Simulation summary

| compound | space group | case | theory | remark | result |
|---|---|---|---|---|---|
| Ac2MgIn | Fm-3m, #225 | - | r2SCAN | - | net magnetic moment 0.00 μB per atom |
| Rh7Sn | P4/mmm | - | r2SCAN | - | net magnetic moment 0.00 μB per atom |
| IrAgCu2 | P4/mmm | at 5 GPa | PBEsol | - | lowest optical phonon at the zone centre (negative if imaginary) 96.30 cm⁻¹ |
| La8CoIrPd2 | P2/m | - | r2SCAN | - | plasma frequency 2.31 eV; rms Fermi velocity 2.87 ×10⁵ m/s; resistivity times mean free path 28.3 ×10⁻¹⁶ Ω m²; lowest plasma frequency 2.07 eV; highest plasma frequency 2.70 eV; resistivity times mean free path along best axis 21.0 ×10⁻¹⁶ Ω m² |
| LiSrFeF6 | P21/c, #14 | - | r2SCAN+U | - | bulk over shear modulus 2.01; longitudinal sound speed 5.06 km/s; transverse sound speed 2.77 km/s; mean sound speed 3.09 km/s; Debye temperature 390 K; minimum lattice thermal conductivity 1.1 W/(m K) |
| HgInGaTe4 | I-4, #82 | - | r2SCAN with spin–orbit coupling | - | r2SCAN gap with the coupling 0.81 eV |
| I4/mcm W5Si3(110) on P63/mmc BN(0001) | - | - | r2SCAN+rVV10 | this method failed a lab check: work of separation | work of separation 0.43 J/m² |
| LaRuCoB2 | I-4m2, #119 | B_{Ru}^× center, 25-atom simulation cell | HSE06 | - | density of states within about 0.4 eV of the Fermi level 0.285 states/eV per atom |